First-principles data

## CaRuZn3 (Cmcm)
r²SCAN results
reflectance at a wavelength of 450 nm: 58 %
reflectance at a wavelength of 550 nm: 57 %
reflectance at a wavelength of 633 nm: 58 %
reflectance at a wavelength of 650 nm: 59 %

## La2Y (No. 164)
r²SCAN results
reflectance at a wavelength of 450 nm: 66 %
reflectance at a wavelength of 550 nm: 64 %
reflectance at a wavelength of 633 nm: 65 %
reflectance at a wavelength of 650 nm: 65 %

## BaSrZnAl (No. 160)
r2SCAN+rVV10 results
reflectance at a wavelength of 450 nm: 44 %
reflectance at a wavelength of 550 nm: 58 %
reflectance at a wavelength of 633 nm: 61 %
reflectance at a wavelength of 650 nm: 61 %

## NbVGaC (No. 164)
r²SCAN results
reflectance at a wavelength of 450 nm: 48 %
reflectance at a wavelength of 550 nm: 49 %
reflectance at a wavelength of 633 nm: 49 %
reflectance at a wavelength of 650 nm: 48 %

## CaLaNi6Pd2B2 (No. 191)
r²SCAN results
reflectance at a wavelength of 450 nm: 55 %
reflectance at a wavelength of 550 nm: 57 %
reflectance at a wavelength of 633 nm: 53 %
reflectance at a wavelength of 650 nm: 52 %

## Pd2AuSn4 (C2/m)
r²SCAN results
reflectance at a wavelength of 450 nm: 65 %
reflectance at a wavelength of 550 nm: 69 %
reflectance at a wavelength of 633 nm: 70 %
reflectance at a wavelength of 650 nm: 70 %

## Sc2PdZn6 (No. 12)
r²SCAN results
reflectance at a wavelength of 450 nm: 49 %
reflectance at a wavelength of 550 nm: 53 %
reflectance at a wavelength of 633 nm: 60 %
reflectance at a wavelength of 650 nm: 61 %

## PrCu4Al8 (No. 139)
r²SCAN results
reflectance at a wavelength of 450 nm: 66 %
reflectance at a wavelength of 550 nm: 63 %
reflectance at a wavelength of 633 nm: 63 %
reflectance at a wavelength of 650 nm: 63 %

## Ba2PdPtCu6 (R-3m)
r²SCAN results
reflectance at a wavelength of 450 nm: 49 %
reflectance at a wavelength of 550 nm: 52 %
reflectance at a wavelength of 633 nm: 62 %
reflectance at a wavelength of 650 nm: 62 %

## SrCu6Sn6 (No. 71)
r²SCAN results
reflectance at a wavelength of 450 nm: 67 %
reflectance at a wavelength of 550 nm: 69 %
reflectance at a wavelength of 633 nm: 69 %
reflectance at a wavelength of 650 nm: 69 %

## Y3Ir2Sn3 (No. 63)
r²SCAN results
reflectance at a wavelength of 450 nm: 46 %
reflectance at a wavelength of 550 nm: 42 %
reflectance at a wavelength of 633 nm: 43 %
reflectance at a wavelength of 650 nm: 44 %

## MnCoPtGa (No. 216)
r²SCAN results
reflectance at a wavelength of 450 nm: 45 %
reflectance at a wavelength of 550 nm: 49 %
reflectance at a wavelength of 633 nm: 39 %
reflectance at a wavelength of 650 nm: 38 %

## CeRu4B4 (I41/acd)
r²SCAN results
reflectance at a wavelength of 450 nm: 55 %
reflectance at a wavelength of 550 nm: 58 %
reflectance at a wavelength of 633 nm: 59 %
reflectance at a wavelength of 650 nm: 59 %

## Mo2SbSe2 (No. 11)
r²SCAN results
reflectance at a wavelength of 450 nm: 45 %
reflectance at a wavelength of 550 nm: 44 %
reflectance at a wavelength of 633 nm: 41 %
reflectance at a wavelength of 650 nm: 41 %

## Sr3Ni4Ge4 (I-43m)
r²SCAN results
reflectance at a wavelength of 450 nm: 45 %
reflectance at a wavelength of 550 nm: 49 %
reflectance at a wavelength of 633 nm: 57 %
reflectance at a wavelength of 650 nm: 58 %

## YAl2 (No. 194)
r²SCAN results
reflectance at a wavelength of 450 nm: 56 %
reflectance at a wavelength of 550 nm: 56 %
reflectance at a wavelength of 633 nm: 56 %
reflectance at a wavelength of 650 nm: 55 %

## Ca2RuPt3Ge4 (No. 115)
r²SCAN results
reflectance at a wavelength of 450 nm: 50 %
reflectance at a wavelength of 550 nm: 59 %
reflectance at a wavelength of 633 nm: 58 %
reflectance at a wavelength of 650 nm: 58 %

## SrRhGeN (P4/nmm)
r²SCAN results
reflectance at a wavelength of 450 nm: 33 %
reflectance at a wavelength of 550 nm: 40 %
reflectance at a wavelength of 633 nm: 43 %
reflectance at a wavelength of 650 nm: 42 %

## Zr4BN (Imma)
r²SCAN results
reflectance at a wavelength of 450 nm: 39 %
reflectance at a wavelength of 550 nm: 47 %
reflectance at a wavelength of 633 nm: 56 %
reflectance at a wavelength of 650 nm: 56 %

## CaNiZn11 (No. 12)
r²SCAN results
reflectance at a wavelength of 450 nm: 67 %
reflectance at a wavelength of 550 nm: 67 %
reflectance at a wavelength of 633 nm: 64 %
reflectance at a wavelength of 650 nm: 64 %

## CaCu3Ga2 (Cmcm)
r²SCAN results
reflectance at a wavelength of 450 nm: 52 %
reflectance at a wavelength of 550 nm: 62 %
reflectance at a wavelength of 633 nm: 66 %
reflectance at a wavelength of 650 nm: 66 %

## Fe3Ni (No. 10)
r²SCAN results
reflectance at a wavelength of 450 nm: 54 %
reflectance at a wavelength of 550 nm: 55 %
reflectance at a wavelength of 633 nm: 59 %
reflectance at a wavelength of 650 nm: 60 %

## Ni3GeP (No. 8)
r²SCAN results
reflectance at a wavelength of 450 nm: 46 %
reflectance at a wavelength of 550 nm: 53 %
reflectance at a wavelength of 633 nm: 57 %
reflectance at a wavelength of 650 nm: 57 %

## RuZn2Al (No. 71)
r²SCAN results
reflectance at a wavelength of 450 nm: 41 %
reflectance at a wavelength of 550 nm: 47 %
reflectance at a wavelength of 633 nm: 49 %
reflectance at a wavelength of 650 nm: 49 %

## PdPt7Si2 (No. 139)
r²SCAN results
reflectance at a wavelength of 450 nm: 53 %
reflectance at a wavelength of 550 nm: 56 %
reflectance at a wavelength of 633 nm: 62 %
reflectance at a wavelength of 650 nm: 63 %

## CuSb2 (No. 58)
r²SCAN results
reflectance at a wavelength of 450 nm: 71 %
reflectance at a wavelength of 550 nm: 73 %
reflectance at a wavelength of 633 nm: 74 %
reflectance at a wavelength of 650 nm: 75 %

## LaFeB (No. 129)
r2SCAN+rVV10 results
reflectance at a wavelength of 450 nm: 48 %
reflectance at a wavelength of 550 nm: 47 %
reflectance at a wavelength of 633 nm: 54 %
reflectance at a wavelength of 650 nm: 55 %

## Chevrel phase InMo6Se8 (No. 148)
r²SCAN results
reflectance at a wavelength of 450 nm: 41 %
reflectance at a wavelength of 550 nm: 41 %
reflectance at a wavelength of 633 nm: 42 %
reflectance at a wavelength of 650 nm: 42 %

## ScNbCu (No. 129)
r²SCAN results
reflectance at a wavelength of 450 nm: 52 %
reflectance at a wavelength of 550 nm: 53 %
reflectance at a wavelength of 633 nm: 55 %
reflectance at a wavelength of 650 nm: 55 %

## CuGa6 (No. 63)
r²SCAN results
reflectance at a wavelength of 450 nm: 82 %
reflectance at a wavelength of 550 nm: 84 %
reflectance at a wavelength of 633 nm: 83 %
reflectance at a wavelength of 650 nm: 83 %

## LaNi4Pd (No. 65)
r²SCAN results
reflectance at a wavelength of 450 nm: 56 %
reflectance at a wavelength of 550 nm: 58 %
reflectance at a wavelength of 633 nm: 60 %
reflectance at a wavelength of 650 nm: 61 %

## YCoNiB2 (No. 119)
r²SCAN results
reflectance at a wavelength of 450 nm: 45 %
reflectance at a wavelength of 550 nm: 44 %
reflectance at a wavelength of 633 nm: 49 %
reflectance at a wavelength of 650 nm: 48 %